Computed values

## monoclinic ZnBr3 (C2)
GAM results
static permittivity: 8.1